DFT results

DFT (r2SCAN) predicts that HfZrCSe in P-3m1 has a calculated band gap of 0.0 eV.

r2SCAN+rVV10 gives Th₃BSe₂ in C2/m a mean Bader basin volume (Th) of 23.9 Å³, a mean Bader basin volume (B) of 20.9 Å³ and a mean Bader basin volume (Se) of 28.9 Å³.

DFT (r2SCAN) gives Ag₅PdF₈ in I-4 an energy above hull of 37 meV/atom, a cohesive energy of 3.06 eV/atom and a density of 7.09 g/cm³.

DFT (r2SCAN) gives K₃Sr₅Ge₄Ta₄O₂₄ in P-43m an energy of formation of -2.7 eV per atom.

rev-vdW-DF2 gives a Te_S center (site 3 of 3) in SrAg₂GeS₃Se in P1 (1 in 12) (remark: doubtful: it includes the strain energy of another functional's geometry) a substitution energy of 1.0 eV.

r2SCAN+U predicts that SnWO4 in P213 has a calculated band gap of 4.0 eV. In the lab, it shows an optical gap of 2.91 eV (β, powder, microcubes).

r2SCAN+rVV10 predicts that NpI₃Cl in Cmcm has a mean electron mass of 14.00 electron masses.

DFT (LDA) gives the (0001) face of Zn₄Al₃ in P6₃/m (11.5 Å film) a work function of 4.2 eV.

DFT (r2SCAN) gives NaNb₃Te₄O₁₆ in P2₁/m an energy above hull of 0.0 meV/atom, a cohesive energy of 5.08 eV/atom, a density of 5.19 g/cm³ and a formation energy with spin-orbit coupling of -1.952 eV/atom.

DFT (r2SCAN) predicts that copper cobalt tin sulfide in I-42m has a vibrational free energy (50 K) of 37 meV/atom, a vibrational free energy (100 K) of 34 meV/atom, a vibrational free energy (200 K) of 17 meV/atom, a vibrational free energy (298 K) of -11 meV/atom, a vibrational free energy (600 K) of -135 meV/atom and a vibrational free energy (1000 K) of -360 meV/atom.

DFT (r2SCAN) predicts that silver polonide in P2₁/c has a states at the Fermi level per eV per atom of its element (Ag 4d) of 0.014 and a states at the Fermi level per eV per atom of its element (Po 6p) of 0.13.

DFT (r2SCAN) gives ZrTiAs₂Te₂ in Imm2 a bulk modulus of 82 GPa.

r2SCAN+U predicts that BaMo2(P2O7)2 in C2/c has a magnetisation of 0.13 T.

DFT (r2SCAN) predicts that a Hᵢ× center in Ti₂Rh₉Cu in P4/mmm (48-atom cell, from the pure elements) has a defect formation energy of -0.1 eV.

DFT (r2SCAN) gives CrFe in P4/nmm a mean Bader basin volume (Cr) of 11.9 Å³ and a mean Bader basin volume (Fe) of 12.7 Å³.

DFT (r2SCAN) predicts that Ti₃Ta₃Pt₂ in R32 has a permittivity at 633 nm (ε1) of -7.2 and a permittivity at 633 nm (ε2) of 37.

PBEsol+DMFT predicts that CrRh2Ge in I4/mmm has a calculated band gap of 0.0 eV.

hybrid DFT (HSE06) gives C₁₆H₂₀N₂ in P2₁/c a calculated band gap of 3.8 eV.

r2SCAN+rVV10 predicts that C₂₅H₂₅BrO₅ in P1 has an elastic constant (C24) of 2.0 GPa, an elastic constant (C25) of 0.4 GPa, an elastic constant (C26) of -0.5 GPa, an elastic constant (C34) of 1.6 GPa, an elastic constant (C35) of -0.9 GPa and an elastic constant (C36) of -0.7 GPa.

DFT (r2SCAN) gives LaScCu₂Ge₂ in P-3m1 a field gradient Vzz (La) of -3.83 ×10²¹ V/m², a field gradient's asymmetry (La) of 0.00, a quadrupole coupling size (La) of 19.1 MHz, a highest NQR line (La) of 4.09 MHz, a field gradient Vzz (Sc) of 0.17 ×10²¹ V/m² and a field gradient's asymmetry (Sc) of 0.00.

hybrid DFT (HSE06) predicts that CeOI₂ in R3m has a calculated band gap of 0.9 eV.

r2SCAN+U predicts that sodium cobalt carbonophosphate in P2₁ has a bulk over shear modulus of 3.31, a longitudinal sound speed of 5.65 km/s, a transverse sound speed of 2.62 km/s, a mean sound speed of 2.95 km/s, a Debye temperature of 389 K and a minimum lattice thermal conductivity of 1.2 W/(m K).

r2SCAN+rVV10 predicts that amorphous Al₀.₄₇Hf₀.₃₆W₀.₁₇O₁.₉₃₅ (remark: a learned potential made the glass) has a harmonic heat capacity (500 K) of 0.453 J/(g K) and a harmonic heat capacity (600 K) of 0.473 J/(g K).

DFT (r2SCAN) predicts that Sr2Tc2Ge2N in C2/m has a states at the Fermi level per eV per atom of its element (Sr 4d) of 0.25, a states at the Fermi level per eV per atom of its element (Tc 4d) of 0.89, a states at the Fermi level per eV per atom of its element (Ge 4s) of 0.038, a states at the Fermi level per eV per atom of its element (Ge 4p) of 0.23 and a states at the Fermi level per eV per atom of its element (N 2p) of 0.078.